Calculated properties

Calculations on AlInS2 (space group R-3m) with r2SCAN yield a conventional cell volume (hexagonal axes, 12 atoms) of 245.3 Å³ and a volume per atom of 20.44 Å³.

With PBEsol, we obtain for copper manganese oxide (CuMnO2) (space group No. 166) a conventional cell volume (hexagonal axes) of 134.5 Å³ and a number of atoms in the cell of 12.

Calculations on niobium vanadium selenide (NbVSe4) (space group No. 12) with rVV10 yield a conventional cell volume of 533.6 Å³ and a number of atoms in the cell of 24.

Calculations on Y4PSbBi2 (space group No. 10) with r2SCAN yield a conventional cell volume of 230.7 Å³ and a number of formula units Z of 1.

Calculations on TiFe4Pd intermetallic (space group No. 216) with MS1 (remark: doubtful) yield a conventional cell volume (24 atoms) of 303.8 Å³ and a volume per atom of 12.66 Å³.

With SevenNet-l3i5+D3(BJ) (machine-learned potential), we obtain for indium gallium nitride (In2GaN3) (space group No. 44) a conventional cell volume (12 atoms) of 171.3 Å³.

Calculations on VPt intermetallic (space group No. 221) with HSE06 yield a conventional cell volume of 30.81 Å³ and a number of formula units Z of 1.

With r2SCAN, we obtain for hafnium nickel oxide (Hf3NiO) (space group No. 63) a conventional cell volume of 308.4 Å³, a number of formula units Z of 4 and a volume per atom of 15.42 Å³.